Simulation summary

Hf1 O4 Ti1 in P$\bar{4}$m2 by PBE → cell volume (6 atoms) 64.50 Å³
Al5 Ga3 N8 in Pm by PBEsol → volume of the unit cell 172.9 Å³, number of atoms in the cell 16, volume per atom 10.81 Å³
Ba2PtBi in Fm-3m by r2SCAN → unit cell volume 547.0 Å³, number of formula units Z 4
Ra2SrMoO6 in C2/m by r2SCAN → volume of the conventional unit cell 326.4 Å³, number of atoms in the cell 20
laihunite (Fe$_3$Si$_2$O$_8$) by r2SCAN → conventional cell volume 282.4 Å³, number of formula units Z 2
K3CuAg2As2 in C2/m by r2SCAN → volume of the conventional unit cell 424.3 Å³, number of formula units Z 2, volume per atom 26.52 Å³
F6 Mg1 Ti1 in R$\bar{3}$ by r2SCAN → unit cell volume (hexagonal axes) 316.6 Å³, number of atoms in the cell 24
Ca2 O4 Sn1 in Pbam by PET-OMat-S+D3(BJ) (machine-learned potential) → cell volume V 184.1 Å³, number of formula units Z 2, volume per atom 13.15 Å³
Ge2 La1 Mg1 Pt1 in I$\bar{4}$m2 by PET-OMat-S (machine-learned potential) → volume of the unit cell 203.9 Å³, number of atoms in the cell 10
Fe1 O10 Sr9 in C2/m by r2SCAN+U → volume of the conventional unit cell 676.8 Å³, number of atoms in the cell 40, volume per atom 16.92 Å³
Ga1 In2 N2 Sb1 in P3m1 by PET-MAD-S 1.6 (machine-learned potential) → unit cell volume 114.3 Å³, number of atoms in the cell 6
Mn2 Te5 Y2 in P$\bar{4}$m2 by r2SCAN+rVV10 → volume of the conventional unit cell (72 atoms) 2389 Å³
Al3 N8 V3 in R$\bar{3}$m by PET-MAD-S 1.6+D3(BJ) (machine-learned potential) → volume of the unit cell (hexagonal axes, Z = 3) 400.9 Å³
Na6Al2AsP3 in Cm by PET-OMAD-S+D3(BJ) (machine-learned potential) → volume of the unit cell 498.1 Å³, number of formula units Z 2
Nb1 O3 Sr1 in R$\bar{3}$m by PBEsol → volume of the conventional unit cell (hexagonal axes) 194.6 Å³, number of atoms in the cell 15, volume per atom 12.97 Å³
Al2 Ga2 P3 Sb1 in P3m1 by PBEsol → unit cell volume 177.8 Å³, number of formula units Z 1, volume per atom 22.23 Å³
Ba1 F5 In1 in C2/c by r2SCAN → volume of the conventional unit cell (Z = 4) 395.1 Å³
Ir1 Sb1 Te1 in P2$_1$/c by mBEEF → volume of the conventional unit cell 268.5 Å³, number of formula units Z 4
Al3 Ti1 in Pmm2 by EAM (force field) → volume of the conventional unit cell (Z = 1) 67.02 Å³
Bi4 Br2 O6 Sr1 in I4/mmm by HSE06+D3(BJ) → cell volume (Z = 2) 469.6 Å³
Ga4 P3 Sb1 in P$\bar{4}$3m by optB88-vdW → unit-cell volume 187.4 Å³, number of formula units Z 1
famatinite (Cu$_3$SbS$_4$) by PBEsol → unit-cell volume 303.2 Å³, number of atoms in the cell 16, volume per atom 18.95 Å³
In1 P1 by PBEsol → unit cell volume 203.2 Å³, number of formula units Z 4
Cu2 S2 Se2 Ti1 Zn1 in C2 by PET-OMat-S (machine-learned potential) → unit-cell volume 332.7 Å³, number of atoms in the cell 16